Simulation summary

r2SCAN+rVV10 run on BaSb3 (#12) finished: stiffness coefficient c11 = 55.7 GPa, stiffness coefficient c12 = 21.5 GPa, stiffness coefficient c13 = 22.1 GPa, stiffness coefficient c22 = 61.5 GPa, stiffness coefficient c23 = 13.4 GPa, stiffness coefficient c33 = 60.4 GPa
r2SCAN+U run on Sr6InCr(BO3)6 (#148) finished: stiffness coefficient c11 = 150 GPa, stiffness coefficient c12 = 53.5 GPa, stiffness coefficient c13 = 66.3 GPa, stiffness coefficient c33 = 218 GPa, stiffness coefficient c44 = 52.9 GPa, stiffness coefficient c14 = 0.8 GPa
r²SCAN run on CuPtO3 (Cmmm) (remark: elastically unstable) finished: stiffness coefficient c11 = 329 GPa, stiffness coefficient c12 = 145 GPa, stiffness coefficient c13 = 118 GPa, stiffness coefficient c22 = 381 GPa, stiffness coefficient c23 = 166 GPa, stiffness coefficient c33 = 371 GPa
r²SCAN run on BaIr2O6 (#146) finished: stiffness coefficient c11 = 144 GPa, stiffness coefficient c12 = 58.2 GPa, stiffness coefficient c13 = 64.0 GPa, stiffness coefficient c33 = 148 GPa, stiffness coefficient c44 = 54.2 GPa, stiffness coefficient c14 = -12.4 GPa
r²SCAN run on YNb2Ru5B2 (#65) finished: stiffness coefficient c44 = 115 GPa, stiffness coefficient c55 = 117 GPa, stiffness coefficient c66 = 107 GPa
r²SCAN run on YAg6Al4 (#187) finished: stiffness coefficient c11 = 135 GPa, stiffness coefficient c12 = 95.6 GPa, stiffness coefficient c13 = 65.9 GPa, stiffness coefficient c33 = 148 GPa, stiffness coefficient c44 = 37.6 GPa
r2SCAN+rVV10 run on Rb2AgBi (#63) finished: stiffness coefficient c44 = 14.9 GPa, stiffness coefficient c55 = 5.7 GPa, stiffness coefficient c66 = 2.7 GPa
r²SCAN run on NaRh(CO3)2 (#148) finished: stiffness coefficient c15 = -3.0 GPa
r2SCAN and HSE06 run on PtVO4 (#109) finished: stiffness coefficient c11 = 498 GPa, stiffness coefficient c12 = 46.1 GPa, stiffness coefficient c13 = 201 GPa, stiffness coefficient c33 = 512 GPa, stiffness coefficient c44 = 119 GPa, stiffness coefficient c66 = 34.5 GPa
r²SCAN run on Ca2HfTiP4 (#10) finished: stiffness coefficient c11 = 162 GPa, stiffness coefficient c12 = 42.8 GPa, stiffness coefficient c13 = 56.0 GPa, stiffness coefficient c22 = 163 GPa, stiffness coefficient c23 = 56.8 GPa, stiffness coefficient c33 = 153 GPa
r2SCAN+rVV10 run on C4H6O3 (#14) finished: stiffness coefficient c44 = 5.7 GPa, stiffness coefficient c55 = 9.2 GPa, stiffness coefficient c66 = 11.4 GPa, stiffness coefficient c15 = 2.7 GPa, stiffness coefficient c25 = -1.8 GPa, stiffness coefficient c35 = 9.7 GPa
r²SCAN run on lanthanum(III) molybdate (La2Mo3O12) (#113) finished: stiffness coefficient c11 = 89.6 GPa, stiffness coefficient c12 = 37.5 GPa, stiffness coefficient c13 = 32.3 GPa, stiffness coefficient c33 = 81.8 GPa, stiffness coefficient c44 = 18.3 GPa, stiffness coefficient c66 = 22.4 GPa
r²SCAN run on La4AgGeN (#63) finished: stiffness coefficient c44 = 17.6 GPa, stiffness coefficient c55 = 43.5 GPa, stiffness coefficient c66 = 14.8 GPa
r²SCAN run on WNiPt (Imm2) finished: stiffness coefficient c11 = 515 GPa, stiffness coefficient c12 = 232 GPa, stiffness coefficient c13 = 143 GPa, stiffness coefficient c22 = 389 GPa, stiffness coefficient c23 = 257 GPa, stiffness coefficient c33 = 504 GPa
r²SCAN run on α-Pb3V2O8 (C2) finished: stiffness coefficient c46 = -2.4 GPa
r²SCAN run on GeTa2O6 (#9) finished: stiffness coefficient c44 = 119 GPa, stiffness coefficient c55 = 57.0 GPa, stiffness coefficient c66 = 64.0 GPa, stiffness coefficient c15 = 13.2 GPa, stiffness coefficient c25 = 9.3 GPa, stiffness coefficient c35 = 18.2 GPa
r²SCAN run on Y4Ge5Si2 (#10) finished: stiffness coefficient c46 = 8.5 GPa
r²SCAN run on Mn5Al (C2/m) finished: stiffness coefficient c46 = 19.2 GPa
r²SCAN run on BaPdGa3 (#63) finished: stiffness coefficient c11 = 111 GPa, stiffness coefficient c12 = 48.7 GPa, stiffness coefficient c13 = 45.4 GPa, stiffness coefficient c22 = 111 GPa, stiffness coefficient c23 = 47.0 GPa, stiffness coefficient c33 = 95.7 GPa
r2SCAN+rVV10 run on C12H16Cl4N2O6Pd (#2) finished: stiffness coefficient c11 = 62.8 GPa, stiffness coefficient c12 = 19.3 GPa, stiffness coefficient c13 = 18.5 GPa, stiffness coefficient c22 = 29.1 GPa, stiffness coefficient c23 = 9.9 GPa, stiffness coefficient c33 = 21.4 GPa
r²SCAN run on LaAu3Ga4 (#123) finished: stiffness coefficient c11 = 134 GPa, stiffness coefficient c12 = 65.3 GPa, stiffness coefficient c13 = 86.7 GPa, stiffness coefficient c33 = 119 GPa, stiffness coefficient c44 = 28.9 GPa, stiffness coefficient c66 = 16.2 GPa
r2SCAN+rVV10 run on InSbSe4 (#10) finished: stiffness coefficient c11 = 28.7 GPa, stiffness coefficient c12 = 17.7 GPa, stiffness coefficient c13 = 15.6 GPa, stiffness coefficient c22 = 98.8 GPa, stiffness coefficient c23 = 32.2 GPa, stiffness coefficient c33 = 102 GPa
r²SCAN run on LaRu3B2 (#191) finished: stiffness coefficient c11 = 369 GPa, stiffness coefficient c12 = 168 GPa, stiffness coefficient c13 = 139 GPa, stiffness coefficient c33 = 370 GPa, stiffness coefficient c44 = 98.3 GPa
r²SCAN run on Mg2PdGa2 (#12) finished: stiffness coefficient c11 = 122 GPa, stiffness coefficient c12 = 57.1 GPa, stiffness coefficient c13 = 56.2 GPa, stiffness coefficient c22 = 91.0 GPa, stiffness coefficient c23 = 68.5 GPa, stiffness coefficient c33 = 87.7 GPa